Computed values

Within r2SCAN+rVV10, ScPuI6 (C2/m) is found to have a total spin moment of 0.00 μB/formula unit.
MnFePdNi5 (P4/mmm) was studied in PBEsol (remark: another spin order may be lower), where its magnetic moment equals 9.62 μB per formula unit.
BaGdMnAsTe2 (Cmcm) was studied in r2SCAN, where its net magnetic moment equals 0.00 μB per formula unit.
Within PBEsol, Mo3Co2Ni (P-6m2) (remark: another spin order may be lower) is found to have a magnetic moment per formula unit of 0.78 μB.
Mo2B3 (Cmcm) was studied in r2SCAN, where its magnetic moment per formula unit equals 0.00 μB.
SrEuAg2Cu2Ge4 (C222) was studied in HSE06 (remark: another spin order may be lower), where its magnetic moment per formula unit equals 6.92 μB.
AgZnGaS3 (Cc) was studied in r2SCAN, where its magnetic moment equals 0.00 μB/formula unit.
Within SCAN+rVV10, Cs4NiO4 (C2/m) (remark: another spin order may be lower) is found to have a magnetic moment of 2.00 μB per formula unit.
CuZnVO4 (C2221) was studied in r2SCAN+U, where its magnetic moment per formula unit equals 0.00 μB.
Within rSCAN, Co2NiMn (I4/mmm) (remark: another spin order may be lower) is found to have a magnetic moment of 8.00 μB per formula unit.
Within PBEsol, GeO2 (I41/amd) is found to have a magnetic moment of 0.00 μB per formula unit.
Cs2SrSnI6 (P4/mmm) was studied in r2SCAN+rVV10, where its net magnetic moment equals 0.00 μB per formula unit.
LuVIr2SbAs (P-4m2) was studied in HSE06, where its net moment per formula unit equals 0.00 μB.
Within r2SCAN, MoCu3Be8 (P3m1) is found to have a total magnetic moment of 0.00 μB/formula unit.
Within PBEsol, GdAuGe (P63/mmc) (remark: another spin order may be lower) is found to have a net magnetic moment of 7.03 μB per formula unit.
Within PBEsol, ErTeF (P4/nmm) (remark: another spin order may be lower) is found to have a net moment of 2.66 μB/formula unit.
Within PBEsol+SOC, CrFeB2 (Amm2) is found to have a total spin moment of 2.19 μB per formula unit.
Within PBEsol, Ti4CP3 (P63/mmc) is found to have a net magnetic moment of 0.00 μB/formula unit.
SrNi3Ga2 (Cmmm) was studied in r2SCAN, where its total magnetic moment equals 0.00 μB per formula unit.
Within r2SCAN, L10 FePd (P4/mmm) is found to have a net magnetic moment of 3.46 μB per formula unit.
Within r2SCANh, Ba2AlSbO6 (P-3m1) is found to have a magnetic moment of 0.00 μB per formula unit.
Within r2SCAN+rVV10, LiNpSb2 (P4/nmm) is found to have a total magnetic moment of 0.00 μB/formula unit.
Within r2SCAN+rVV10, α-SnTe is found to have a net magnetic moment of 0.00 μB/formula unit.
Ca2ZnAl3 (R-3m) was studied in r2SCAN, where its net magnetic moment equals 0.00 μB per formula unit.